r2SCAN run on Ca3SiN3 [R-3] finished: magnetic moment = 0.00 μB per formula unit
r2SCAN run on Na2AgPdCl6 [P1, triclinic] finished: magnetic moment = 0.00 μB per formula unit
r2SCAN+rVV10 run on K2Cu2ThS4 [C2/m, monoclinic] finished: magnetic moment = 0.00 μB per formula unit
PBE run on lithium hexafluoromolybdate(IV) [P42/mnm, tetragonal] finished: magnetic moment = 2.00 μB per formula unit
r2SCAN run on Th3P4-type Sm3S4 (remark: 4f moments left out) finished: magnetic moment = 0.00 μB per formula unit
HSE06 run on Hf4Nb2O13 [Ima2, orthorhombic] finished: magnetic moment = 0.00 μB per formula unit
PBEsol run on PNi2GaO6 [R3, rhombohedral] finished: magnetic moment = 0.00 μB per formula unit
r2SCAN+rVV10 run on Al2CS [R-3m, rhombohedral] finished: magnetic moment = 0.00 μB per formula unit